Task: estimate the r2SCAN+rVV10 result for Ga₂SiTe₅ (P3̄m1).
Answer: density 5.61 g/cm³, energy above competing phases 201 meV/atom, cohesive energy 3.00 eV/atom and states at Fermi level 0.50 per eV per atom

Task: estimate the PBEsol result for CdCr2TiO6 (R3).
Answer: density 5.768 g/cm³, mean distance to the nearest neighbour 1.955 Å, lattice constant a 5.124 Å, lattice constant c 13.69 Å and mean distance from the Ti site to its 6 nearest neighbours 1.984 Å

Q: What does r2SCAN+U give for SnVO₄ (P1̄)?
A: The density is 5.98 g/cm³ and the energy above competing phases is 43 meV/atom.

Q: What does r2SCAN give for Cd6S2Se3Te (P3m1)?
A: The density is 5.327 g/cm³, the mean distance to the nearest neighbour is 2.617 Å, the lattice constant a is 4.328 Å, the lattice constant c is 21.20 Å and the mean distance from the Cd site to its 4 nearest neighbours is 2.653 Å.

Task: estimate the r2SCAN+rVV10 result for In₂GeBi₂ (P1̄).
Answer: density 8.47 g/cm³, energy above competing phases 144 meV/atom, cohesive energy 2.78 eV/atom and states at Fermi level 0.39 per eV per atom

Task: estimate the r2SCAN result for Y3Ni2ZnN (Fd-3m).
Answer: density 6.43 g/cm³, energy above competing phases 108 meV/atom, cohesive energy 4.75 eV/atom and states at Fermi level 0.61 per eV per atom

Q: What does r2SCAN give for SrCo₂F₆ (Cm)?
A: The density is 4.25 g/cm³, the energy above competing phases is 71 meV/atom and the cohesive energy is 4.67 eV/atom.

Q: What does r2SCAN give for Ru3O4 (Fd-3m)?
A: The density is 7.58 g/cm³, the energy above competing phases is 434 meV/atom, the cohesive energy is 4.91 eV/atom and the states at Fermi level is 0.70 per eV per atom.

Q: What does r2SCAN give for Fe₅Co₂Al (Pmma)?
A: The density is 7.45 g/cm³, the energy above competing phases is 35 meV/atom, the cohesive energy is 4.72 eV/atom and the states at Fermi level is 0.36 per eV per atom.

Task: estimate the r2SCAN result for BS (P2/m).
Answer: density 2.58 g/cm³, energy above competing phases 51 meV/atom and cohesive energy 5.00 eV/atom

Q: What does r2SCAN give for amorphous Ni52B40P8 (remark: a learned potential made the glass)?
A: The density is 6.82 g/cm³.

Task: estimate the r2SCAN+D3(BJ) result for Al4Se3SH4 (P1).
Answer: density 2.549 g/cm³, mean distance to the nearest neighbour 1.843 Å, lattice constant a 3.695 Å, lattice constant b 6.396 Å, mean distance from Se to its 3 nearest neighbours 2.435 Å and mean distance from S to its 3 nearest neighbours 2.331 Å